film of tetragonal FeNi(100) on cubic Cu2O(110); r2SCAN+rVV10 (remark: this method failed a lab check: work of separation); interfacial work of separation: 2.57 J/m²
film of cubic ZnTe(100) on cubic SrTiO3(100); r2SCAN+rVV10; interfacial work of separation: 0.747 J/m²; shortest interatomic distance across the interface: 1.92 Å; interface dipole: 2.66 eV
film of orthorhombic SrCaSi(001) on HfO2(010) (Pbca); r2SCAN+rVV10; interfacial work of separation: 1.38 J/m²; shortest interatomic distance across the interface: 2.25 Å; interface dipole: -1.71 eV
film of cubic Au(100) on monoclinic CuNbO3(110); r2SCAN+rVV10 (remark: this method failed a lab check: work of separation); interfacial work of separation: 0.976 J/m²
I4/mmm In(001) on Pa-3 PdSb2(100); r2SCAN+rVV10; interfacial work of separation: 1.15 J/m²; shortest interatomic distance across the interface: 2.70 Å; contact potential across the interface: -0.632 eV
film of monoclinic Gd3BiO3(001) on hexagonal WSe2(0001); r2SCAN+rVV10; interfacial work of separation: 0.71 J/m²; shortest interatomic distance across the interface: 2.99 Å
W2C(111) with a Sb(0001) overlayer; r2SCAN+rVV10; interfacial work of separation: 1.88 J/m²; wetting angle θ: 0 deg; interfacial distance: 1.54 Å
Cmcm Sr2Ta2O7(010) on F-43m CuBr(110); r2SCAN+rVV10; interfacial work of separation: 0.55 J/m²; shortest interatomic distance across the interface: 1.95 Å; interface dipole: -0.91 eV
film of hexagonal NdGa2(10-12) on rhombohedral AlF3(11-20); r2SCAN+rVV10 (remark: this method failed a lab check: work of separation); interfacial work of separation: 0.72 J/m²
Al-terminated V2AlC(0001) with a Li(110) overlayer; r2SCAN+rVV10; interfacial work of separation: 1.85 J/m²; work of adhesion (lesser of the work of separation and twice the metal surface energy): 1.10 J/m²; wetting angle θ: 0 deg; interfacial distance: 2.26 Å
film of cubic Ta(110) on hexagonal AlB2(10-12); r2SCAN+rVV10; interfacial work of separation: 4.65 J/m²; shortest interatomic distance across the interface: 2.22 Å; contact potential across the interface: 0.01 eV
film of rhombohedral MoB2(10-14) on tetragonal Ca4P2O(101); r2SCAN+rVV10 (remark: this method failed a lab check: work of separation); interfacial work of separation: 1.92 J/m²
film of tetragonal NdOBr(001) on tetragonal MgGeAs2(001), fit 2; r2SCAN+rVV10; interfacial work of separation: 0.417 J/m²; shortest interatomic distance across the interface: 2.82 Å; interface dipole: 0.0226 eV
film of cubic AgCl(100) on cubic ZnSe(100), fit 2; r2SCAN+rVV10; interfacial work of separation: 0.897 J/m²; shortest interatomic distance across the interface: 2.51 Å; interface dipole: -0.584 eV
film of cubic BN(110) on orthorhombic BiNbO4(010); r2SCAN+rVV10; interfacial work of separation: 0.258 J/m²; shortest interatomic distance across the interface: 3.06 Å; interface dipole: -0.114 eV
film of cubic ThGe(100) on cubic PrB6(111); r2SCAN+rVV10; interfacial work of separation: 1.53 J/m²; shortest interatomic distance across the interface: 2.20 Å; contact potential across the interface: -0.20 eV